| formula | symmetry | case | theory | remark | result |
|---|---|---|---|---|---|
| AgCs2F6Sc | Fm-3m | - | r2SCAN | - | mean Cs Bader volume 32.2 Å³; mean Ag Bader volume 19.1 Å³; mean Sc Bader volume 8.1 Å³; mean F Bader volume 14.8 Å³ |
| AlFeGa4 | I4/mcm | - | r2SCAN with spin–orbit coupling | - | spin-only saturation magnetization μ₀M_s 0.21 T |
| zinc-blende beryllium selenide | F-43m | - | derived from AMSET without the carriers' screening of phonons (r2SCAN's bands fitted to HSE06's, with spin-orbit coupling), and from the phonons' Boltzmann equation (r2SCAN+rVV10) | - | dimensionless figure of merit at 600 K, optimized over hole concentration, with the phonon thermal conductivity scaled from 300 K 0.0182 |
| MgAl2Se4 on SnS | - | - | r2SCAN+rVV10 | - | E_bind 14.15 meV/Å²; interlayer distance 3.526 angstrom |
| AsAuSc4Te2 | P2/m | - | r2SCAN | - | Sc–As nearest-neighbor distance 2.73 angstrom; Sc–Au nearest-neighbor distance 2.76 angstrom; Sc–Te nearest-neighbor distance 2.96 angstrom |
| HZO | Pc | W_Hf-Ga_Hf, an ordered alloy | HSE06 | some electrons of Ga_Hf–W_Hf(-7) may be the host's own; Ga_Hf–W_Hf(-7) may not be converged; the host may rearrange around Ga_Hf–W_Hf(-7); some electrons of Ga_Hf(-3) may be the host's own; the host may rearrange around Ga_Hf(-3); some electrons of W_Hf(-4) may be the host's own; a level of Ga_Hf–W_Hf may be missing | complex binding energy (> 0 is attractive) for Ga_Hf^-3 + W_Hf^-4 ⇌ (Ga_Hf-W_Hf)^-7 -0.45 eV |
| GaMg2Zn3 | Cm | - | r2SCAN | - | average Bader charge of Mg 1.58 e; average Bader charge of Zn -0.74 e; average Bader charge of Ga -0.93 e |
| HfReSi | P-62m | - | the Boltzmann equation for a metal (r2SCAN, scaled by Ziman's formula, with PBEsol's spin-orbit correction) | - | Ziman resistivity ρe-ph at T = 77 K (r²SCAN plus SOC correction, if any) 7.47 μΩ-cm |
| Co4Fe | I4/m | - | r2SCAN | - | stiffness coefficient c16 41.5 GPa |
| AgMnO3 | Im-3 | - | HSE06 | - | maximum absolute local magnetic moment on Mn (atomic-sphere integration) 3.17 μB |
| Cu2GeHgSe3Te | Cm | - | r2SCAN+rVV10 | - | CIE L* 62; a* 1; CIELAB yellow-blue coordinate b* 0.00; CIELAB chroma C* 1 |
| antiperovskite CCo3Zn | - | - | r2SCAN | metallic, and in good metals electrons carry most of the heat | ΘD 515 K; minimal lattice thermal conductivity (k_min) 1.5 W m⁻¹ K⁻¹ |
| Ga2Pt9Ta | P4/mmm | - | r2SCAN | - | ΔHf -0.60 eV atom⁻¹ |
| tin(IV) sulfide | R-3m | - | r2SCAN+rVV10 | - | percentage change in lattice constant a for a volume change of 1% 0.09; Δc/c0 in percent at a ΔV/V0 of 1% 0.82 |
| BaBiNa3Sb2Sr2 | Amm2 | - | r2SCAN+rVV10 | - | average Bader charge of Na 0.77 e; average Bader charge of Ba 1.23 e; average Bader charge of Sr 1.38 e; average Bader charge of Bi -2.12 e; average Bader charge of Sb -2.09 e |
| Ag4CuPd | C2/m | - | r2SCAN | - | stiffness coefficient c11 180 GPa; stiffness coefficient c12 101 GPa; stiffness coefficient c13 89.0 GPa; stiffness coefficient c22 174 GPa; stiffness coefficient c23 86.5 GPa; stiffness coefficient c33 192 GPa |
| As2Mg2Ni | P63/mmc | - | r2SCAN | - | Ni–As nearest-neighbor distance 2.36 angstrom; Mg–As nearest-neighbor distance 2.68 angstrom |
| gadolinium contact to SiGe(100) | - | - | r2SCAN with HSE06 band edges | 4f levels left out | n-SBH 0.148 eV; p-SBH 0.887 eV |
| AgBa2Zn | Amm2 | - | r2SCAN | - | ΔHf -0.21 eV atom⁻¹ |
| hexagonal cadmium bromide (0001) [4H polytype] covered by monoclinic alumina(100) | - | - | r2SCAN+rVV10 with HSE06 band edges | - | band offset VBM(Al2O3) − VBM(CdBr2) -0.12 eV; band offset CBM(Al2O3) − CBM(CdBr2) 2.63 eV |
| Ba2O7Sb2 | Imma | on the lattice of Sr2Sb2O7 | r2SCAN | - | wavenumber of the lowest-lying optical phonon at the Brillouin zone centre (negative if imaginary) 54.23 cm^-1 |
| CeGa2 | P6/mmm | - | r2SCAN | - | density of electronic states g(E) within roughly 0.2 eV on either side of the Fermi level 1.210 states/eV per atom; mean magnitude of the group velocity on the Fermi surface 1.912 10⁵ m/s; spin polarization near the Fermi level 63.41 %; maximum atom-resolved spin moment 0.930 μB |
| Al2CaSr | Amm2 | - | r2SCAN | - | stiffness coefficient c11 89.4 GPa; stiffness coefficient c12 17.8 GPa; stiffness coefficient c13 16.0 GPa; stiffness coefficient c22 37.4 GPa; stiffness coefficient c23 27.9 GPa; stiffness coefficient c33 50.3 GPa |
| La4NSe2Te | Cmcm | - | r2SCAN+rVV10 | - | average Bader charge of La 1.55 e; average Bader charge of N -1.70 e; average Bader charge of Te -1.48 e; average Bader charge of Se -1.52 e |